Computed values

InGa2Te3 [C2/m]
functional: r²SCAN+rVV10, harmonic
ratio of the lowest phonon gap's upper edge to its lower (1 if there is no gap) by r2SCAN: 1.08
zero-point energy by r2SCAN: 23.0 meV per atom
vibrational entropy at 298 K by r2SCAN: 255.6 J/(mol K)

Hf5MoSi4 [P4/m]
functional: r²SCAN, harmonic
ratio of the lowest phonon gap's upper edge to its lower (1 if there is no gap) by r2SCAN: 1.16
zero-point energy by r2SCAN: 41.1 meV per atom
vibrational entropy at 298 K by r2SCAN: 284 J/(mol K)

ScRu2Ge2 [I4/mmm], element: Sc
functional: r²SCAN, harmonic
ratio of the lowest phonon gap's upper edge to its lower (1 if there is no gap) by r2SCAN: 1
zero-point energy by r2SCAN: 33.7 meV per atom
vibrational entropy at 298 K by r2SCAN: 162.5 J/(mol K)
mean frequency of Sc's vibrations by r2SCAN: 104 cm⁻¹
mean force constant of Sc by r2SCAN: 30 N/m
root-mean-square displacement of Sc along one axis at 0 K by r2SCAN: 0.0617 Å

SrNiN [P4_2/mmc]
functional: r²SCAN, harmonic
ratio of the lowest phonon gap's upper edge to its lower (1 if there is no gap) by r2SCAN: 1.05
zero-point energy by r2SCAN: 53.5 meV per atom
vibrational entropy at 298 K by r2SCAN: 75.9 J/(mol K)

PrCuZn [Pnma]
functional: r²SCAN, harmonic
ratio of the lowest phonon gap's upper edge to its lower (1 if there is no gap) by r2SCAN: 1
zero-point energy by r2SCAN: 20.9 meV per atom
vibrational entropy at 298 K by r2SCAN: 127.2 J/(mol K)

SrAl2Si2O8 [P-3c1]
functional: r²SCAN, harmonic
ratio of the lowest phonon gap's upper edge to its lower (1 if there is no gap) by r2SCAN: 1.02
zero-point energy by r2SCAN: 91.6 meV per atom
vibrational entropy at 298 K by r2SCAN: 205 J/(mol K)

Pd2AuCd [P4/mmm]
functional: r²SCAN, harmonic
ratio of the lowest phonon gap's upper edge to its lower (1 if there is no gap) by r2SCAN: 1
zero-point energy by r2SCAN: 21.7 meV per atom
vibrational entropy at 298 K by r2SCAN: 166.0 J/(mol K)

Zn3BeTe4 [Pmn2_1]
functional: r²SCAN+rVV10, harmonic
ratio of the lowest phonon gap's upper edge to its lower (1 if there is no gap) by r2SCAN: 1.16
zero-point energy by r2SCAN: 30.4 meV per atom
vibrational entropy at 298 K by r2SCAN: 296.8 J/(mol K)

Sc2SiBSe [P-6m2]
functional: r²SCAN, harmonic
ratio of the lowest phonon gap's upper edge to its lower (1 if there is no gap) by r2SCAN: 1.24
zero-point energy by r2SCAN: 54.8 meV per atom
vibrational entropy at 298 K by r2SCAN: 108.5 J/(mol K)

Ca2CuAg [Amm2]
functional: r²SCAN, harmonic
ratio of the lowest phonon gap's upper edge to its lower (1 if there is no gap) by r2SCAN: 1
zero-point energy by r2SCAN: 22.3 meV per atom
vibrational entropy at 298 K by r2SCAN: 163.2 J/(mol K)

wolframite InTaO4 [P2/c]
functional: r²SCAN, harmonic
ratio of the lowest phonon gap's upper edge to its lower (1 if there is no gap) by r2SCAN: 1
zero-point energy by r2SCAN: 68.1 meV per atom
vibrational entropy at 298 K by r2SCAN: 116.4 J/(mol K)

MoZn3 [Pm-3m]
functional: r²SCAN, harmonic
ratio of the lowest phonon gap's upper edge to its lower (1 if there is no gap) by r2SCAN: 1
zero-point energy by r2SCAN: 32.6 meV per atom
vibrational entropy at 298 K by r2SCAN: 123.6 J/(mol K)

BaPbSi2O6 [Cmcm]
functional: r²SCAN, harmonic
ratio of the lowest phonon gap's upper edge to its lower (1 if there is no gap) by r2SCAN: 1.06
zero-point energy by r2SCAN: 77.7 meV per atom
vibrational entropy at 298 K by r2SCAN: 222 J/(mol K)

BiGaO3 [Pmc21]
functional: r²SCAN, harmonic
ratio of the lowest phonon gap's upper edge to its lower (1 if there is no gap) by r2SCAN: 1
zero-point energy by r2SCAN: 59.1 meV per atom
vibrational entropy at 298 K by r2SCAN: 115.0 J/(mol K)

TlGaTe2 [I4/mcm], element: Tl
functional: r²SCAN, harmonic
ratio of the lowest phonon gap's upper edge to its lower (1 if there is no gap) by r2SCAN: 1.06
zero-point energy by r2SCAN: 17.4 meV per atom
vibrational entropy at 298 K by r2SCAN: 207.2 J/(mol K)
mean frequency of Tl's vibrations by r2SCAN: 33 cm⁻¹
mean force constant of Tl by r2SCAN: 17 N/m
root-mean-square displacement of Tl along one axis at 0 K by r2SCAN: 0.0566 Å

CsAuTe [Pmma]
functional: r²SCAN, harmonic
ratio of the lowest phonon gap's upper edge to its lower (1 if there is no gap) by r2SCAN: 1.42
zero-point energy by r2SCAN: 13.1 meV per atom
vibrational entropy at 298 K by r2SCAN: 173.7 J/(mol K)